First-principles data

| Crystal | Space group | experimental value | Method | Remark | Result |
|---|---|---|---|---|---|
| La3Ag2In9 | Immm | - | DFT-r2SCAN | - | energy above the convex hull 15 meV atom⁻¹; E_coh 3.29 eV per atom; total DOS at the Fermi energy 0.47 per eV per atom; γ_band 15.5 mJ/(mol K²); theoretical density 7.67 g/cm³ |
| Pt7Ga | Fm-3m | - | DFT-r2SCAN | - | energy above the convex hull 14 meV atom⁻¹; E_coh 5.55 eV per atom; total DOS at the Fermi energy 1.25 per eV per atom; γ_band 23.52 mJ/(mol K²); theoretical density 19.67 g/cm³; formation energy per atom including spin-orbit coupling -0.222 eV per atom |
| NbSeS | P-3m1 | - | r²SCAN+rVV10 | - | energy above the convex hull 11 meV atom⁻¹; E_coh 5.30 eV per atom; total DOS at the Fermi energy 0.39 per eV per atom; γ_band 2.73 mJ/(mol K²); theoretical density 5.38 g/cm³ |
| PrBi | P4/mmm, #123 | PrBi (NaCl type, Fm-3m): formation enthalpy -47.8 kcal/mol | r²SCAN+rVV10 | 4f levels left out | energy above the convex hull 258 meV atom⁻¹; total DOS at the Fermi energy 0.28 per eV per atom; γ_band 1.32 mJ/(mol K²); theoretical density 9.39 g/cm³; formation energy per atom including spin-orbit coupling -0.936 eV per atom |
| SrPdZn | P-6m2, #187 | - | DFT-r2SCAN | - | energy above the convex hull 7 meV atom⁻¹; E_coh 3.02 eV per atom; total DOS at the Fermi energy 0.39 per eV per atom; γ_band 2.73 mJ/(mol K²); theoretical density 5.98 g/cm³ |
| YMn2Pd9 | P4/mmm, #123 | - | DFT-r2SCAN | - | energy above the convex hull 18 meV atom⁻¹; E_coh 4.48 eV per atom; total DOS at the Fermi energy 0.67 per eV per atom; γ_band 18.8 mJ/(mol K²); theoretical density 10.23 g/cm³ |
| ordered SrAu2In1.5Al0.5 | P-4m2, #115 | - | DFT-r2SCAN | - | energy above the convex hull 53 meV atom⁻¹; E_coh 3.42 eV per atom; total DOS at the Fermi energy 0.42 per eV per atom; γ_band 5.00 mJ/(mol K²); theoretical density 9.17 g/cm³; formation energy per atom including spin-orbit coupling -0.623 eV per atom |
| La3Pt2B2N3 | I4/mmm, #139 | - | DFT-r2SCAN | - | energy above the convex hull 94 meV atom⁻¹; E_coh 6.31 eV per atom; total DOS at the Fermi energy 0.22 per eV per atom; γ_band 5.2 mJ/(mol K²); theoretical density 9.44 g/cm³; formation energy per atom including spin-orbit coupling -1.313 eV per atom |
| SrMg2PtSn | I4mm, #107 | - | DFT-r2SCAN | - | energy above the convex hull 106 meV atom⁻¹; E_coh 3.49 eV per atom; total DOS at the Fermi energy 0.52 per eV per atom; γ_band 6.10 mJ/(mol K²); theoretical density 6.04 g/cm³; formation energy per atom including spin-orbit coupling -0.647 eV per atom |
| Sc2TiZn6 | P6/mmm, #191 | - | DFT-r2SCAN | - | energy above the convex hull 30 meV atom⁻¹; E_coh 2.73 eV per atom; total DOS at the Fermi energy 0.53 per eV per atom; γ_band 11.25 mJ/(mol K²); theoretical density 5.99 g/cm³ |
| BiSn4Se7 | Cm, #8 | - | r²SCAN+rVV10 | - | energy above the convex hull 44 meV atom⁻¹; E_coh 3.36 eV per atom; total DOS at the Fermi energy 0.38 per eV per atom; γ_band 10.7 mJ/(mol K²); theoretical density 6.23 g/cm³; formation energy per atom including spin-orbit coupling -0.388 eV per atom |
| NdB2C2 | P4/mbm, #127 | - | DFT-r2SCAN | - | energy above the convex hull 0.0 meV atom⁻¹; total DOS at the Fermi energy 0.19 per eV per atom; γ_band 2.25 mJ/(mol K²); theoretical density 5.68 g/cm³ |
| CuAuTe4 | P2/c, #13 | CuAuTe4 (kostovite): density 8.43 g/cm³ | r²SCAN+rVV10 | - | energy above the convex hull 0.0 meV atom⁻¹; E_coh 3.06 eV per atom; total DOS at the Fermi energy 0.07 per eV per atom; γ_band 1.02 mJ/(mol K²); theoretical density 7.99 g/cm³; formation energy per atom including spin-orbit coupling -0.068 eV per atom |
| Pd5AuAs2 | Immm, #71 | - | DFT-r2SCAN | - | energy above the convex hull 42 meV atom⁻¹; E_coh 4.00 eV per atom; total DOS at the Fermi energy 0.41 per eV per atom; γ_band 7.84 mJ/(mol K²); theoretical density 11.06 g/cm³; formation energy per atom including spin-orbit coupling -0.283 eV per atom |
| CdBiSb | P3m1, #156 | - | r²SCAN+rVV10 | - | energy above the convex hull 123 meV atom⁻¹; E_coh 2.16 eV per atom; total DOS at the Fermi energy 0.41 per eV per atom; γ_band 2.88 mJ/(mol K²); theoretical density 8.42 g/cm³; formation energy per atom including spin-orbit coupling 0.076 eV per atom |
| Ni5Pt2Cu2 | C2/m, #12 | - | DFT-r2SCAN | - | energy above the convex hull 52 meV atom⁻¹; E_coh 4.76 eV per atom; total DOS at the Fermi energy 0.95 per eV per atom; γ_band 20.16 mJ/(mol K²); theoretical density 12.54 g/cm³; formation energy per atom including spin-orbit coupling -0.045 eV per atom |